{"compound": "Ti2CoIr2CuGa2", "space_group": "P-4m2", "method": "DFT-r2SCAN", "Ti 3d projected DOS at the Fermi level (states/eV per Ti atom)": 0.87, "Co 3d projected DOS at the Fermi level (states/eV per Co atom)": 0.47, "Ir 5d projected DOS at the Fermi level (states/eV per Ir atom)": 0.40, "Cu 3d projected DOS at the Fermi level (states/eV per Cu atom)": 0.27, "Ga 4s projected DOS at the Fermi level (states/eV per Ga atom)": 0.032, "Ga 4p projected DOS at the Fermi level (states/eV per Ga atom)": 0.35}
{"compound": "CaPd6Ag5", "space_group": "Immm", "method": "DFT-r2SCAN", "Ca 3d projected DOS at the Fermi level (states/eV per Ca atom)": 0.19, "Pd 4d projected DOS at the Fermi level (states/eV per Pd atom)": 0.37, "Ag 4d projected DOS at the Fermi level (states/eV per Ag atom)": 0.057}
{"compound": "AgAu4Zn3", "space_group": "I4/mmm", "method": "DFT-r2SCAN", "Ag 4d projected DOS at the Fermi level (states/eV per Ag atom)": 0.035, "Au 5d projected DOS at the Fermi level (states/eV per Au atom)": 0.059, "Zn 3d projected DOS at the Fermi level (states/eV per Zn atom)": 0.004}
{"compound": "La2Zn3In3", "space_group": "Pmmm", "method": "DFT-r2SCAN", "La 5d projected DOS at the Fermi level (states/eV per La atom)": 0.97, "La 4f projected DOS at the Fermi level (states/eV per La atom)": 0.078, "Zn 3d projected DOS at the Fermi level (states/eV per Zn atom)": 0.009, "In 5s projected DOS at the Fermi level (states/eV per In atom)": 0.024, "In 5p projected DOS at the Fermi level (states/eV per In atom)": 0.43}